r2SCAN run on rhombohedral ZnPt6Ba2B (space group R-3m) finished: energy above hull = 70 meV/atom, cohesive energy = 5.25 eV/atom, states at Fermi level = 0.37 per eV per atom, unenhanced Sommerfeld coefficient = 8.7 mJ/(mol K²), density = 12.97 g/cm³, formation energy with spin-orbit coupling = -0.630 eV/atom